DFT results

zinc blende SiGe, substitutional boron impurity at the germanium site complexed with a substitutional gallium impurity at the silicon site, compositionally ordered alloy / hybrid DFT (HSE06) / net magnetic moment of the defect with charge -2: 0 μB
CaNiCu in Cm / DFT (r2SCAN) / unscreened intraband plasma energy: 3.61 eV / minimum unscreened plasma energy over polarizations: 2.95 eV / lowest plasmon frequency: 8.07 eV / −ε1/ε2 at 633 nm: 0.34 / percentage of solar radiation absorbed by an opaque slab: 41 % / visible light transmittance of a 10 nm film: 32 %